Computed values

crystal & symmetry & case & theory & remark & result \\
\hline
cubic Mg3MnSe4 & P-43m & - & r2SCAN+rVV10 & - & electric field gradient V_zz at Mg 0.042 ×10²¹ V/m²; electric field gradient asymmetry η at the magnesium nucleus 0.00; magnitude of the Mg quadrupole coupling constant 0.203 MHz; highest zero-field quadrupole resonance frequency of the Mg nuclei 0.061 MHz; electric field gradient V_zz at Mn 0.011 ×10²¹ V/m²; electric field gradient asymmetry η at the manganese nucleus 0.00 \\
cubic GeSi7 & P-43m & - & DFT (r2SCAN) & - & heat of formation 0.00 eV per atom \\
cubic ScMgZnAl & F-43m & - & DFT (r2SCAN) & - & reflectivity at 450 nm 55 %; reflectivity at 550 nm 50 %; reflectivity at 633 nm 46 %; reflectivity at 650 nm 48 % \\
tetragonal VFeIr6 & P4/mmm & - & r2SCAN + SOC & - & MAE per unit volume 1.04 MJ/m³; magnetic anisotropy ΔE 0.72 meV per magnetic atom \\
tetragonal La5InTe4 & I4/m & - & r2SCAN+rVV10 & - & B_0 56 GPa \\
CuPdSbS3 & P212121 & interstitial H, in the growth that favours it most & r2SCAN with HSE06 band edges & - & defect formation energy at the valence band maximum (q = +1) 0.64 eV; defect formation energy at the valence band maximum (q = 0) 1.82 eV; defect formation energy at the valence band maximum (q = -1) 2.63 eV \\
C6H6CuN8O4 & P21/c & (001) surface, ending in N (out of ON2) over N, CH, ON (out of ON2) and N & r2SCAN+rVV10 & - & local moment on the copper atoms nearest the surface 0.61 μB \\
KCoP3O9 & P-6c2 & (11-20) surface, ending in 2 O (out of 5 O) over half a plane of P2O4, O, P, 3 O (out of 5 O) and P & r2SCAN+U & - & local moment on the cobalt atoms nearest the surface 2.53 μB \\
monoclinic Tl3Rh2NpSe6 & C2/m & - & DFT (r2SCAN) & - & E_coh 3.81 eV per atom; ρ 8.54 g/cm3; ΔE_f with SOC -0.728 eV per atom \\
NpI4 & C2/c & - & r2SCAN+rVV10 & - & absolute local spin moment on Np including SOC 2.96 μB \\
monoclinic ZrFeAl2 & P21/m & - & DFT (r2SCAN) & - & electric field gradient V_zz at Zr -5.85 ×10²¹ V/m²; electric field gradient asymmetry η at the zirconium nucleus 0.26; magnitude of the Zr quadrupole coupling constant 24.9 MHz; highest zero-field quadrupole resonance frequency of the Zr nuclei 7.37 MHz; electric field gradient V_zz at Fe 3.87 ×10²¹ V/m²; electric field gradient asymmetry η at the iron nucleus 0.45 \\
orthorhombic HfZrO2Se2 & Pmm2 & external pressure of 2 GPa & AM05 & - & theoretical direct band gap 0.717 eV \\
CaRu2O6 & Pnma & - & DFT (r2SCAN) & - & B_0 151 GPa \\
monoclinic RbNaFe2Cl8 & C2/m & - & r2SCAN+U+rVV10 & - & net magnetic moment μ 0.00 μ_B/atom \\
triclinic ZnPO3F & P-1 & - & DFT (r2SCAN) & - & B/G ratio 1.84; longitudinal wave velocity 3.84 km s⁻¹; shear-wave speed c_s 2.16 km s⁻¹; average acoustic velocity 2.40 km s⁻¹; Debye characteristic temperature 298 K; κ_min 0.79 W/mK \\
Sr3GaN3 & P63/m & Sr on Ga's site & hybrid DFT (HSE06) & - & E(+1/0) - E_VBM 0.65 eV; E_CBM - E(+1/0) 0.78 eV; E(0/-1) - E_VBM 0.97 eV; E_CBM - E(0/-1) 0.45 eV \\
orthorhombic RbNa2Sn2Br7 & Imm2 & - & r2SCAN+rVV10 shifted to the HSE06 gap & - & theoretical absorption onset energy minus bandgap 0.00 eV; direct absorption onset at α = 10 μm⁻¹ 2.33 eV; direct optical absorption coefficient α at λ = 589 nm 7.0 per μm; theoretical maximum power conversion efficiency of a 0.5 μm thick solar cell from direct absorption 30.8 % \\
orthorhombic Nb3C2 & Fddd & - & r2SCAN, for the best-conducting or the mean polarisation & above a zero of ε1 at 0.94 eV that is too damped to count & energy of the lowest-lying plasmon mode for the most conducting or the mean polarization 22.05 eV \\
a-SiBON (32.5 at.% Si, 9.2 at.% B, 17.5 at.% O and 40.8 at.% N) & - & - & r2SCAN+rVV10 & a learned potential made the glass; this method failed its lab check; its conductivities tend to be low & AF thermal conductivity at 600 K 1.56 W/mK \\
trigonal Ba2SrAs2 & P-3m1 & - & DFT (r2SCAN) & - & heat of formation -1.29 eV per atom \\
tetragonal MgHgS2 & I-42d & - & DFT (r2SCAN) & - & refractive index n_⊥ for polarisation normal to c 2.340; refractive index n_c (E ∥ c) 2.359 \\
LiBiIn4S8 & R3m & - & DFT (r2SCAN) & - & mean atomic volume 23.6 Å³ per atom \\
orthorhombic RbHfF5 & Cmce & Rb self-interstitial (Rb_i) & r2SCAN with HSE06 band edges & further charges may be stable & unpaired-spin count for q = +1 0.00; unpaired-spin count for q = 0 1 \\
orthorhombic MgRhIn2(001) slab & Cmcm & film 4.2 angstroms in thickness & DFT (LDA) & doubtful: it includes the strain energy of another functional's geometry & E_surf 1.29 J m⁻² \\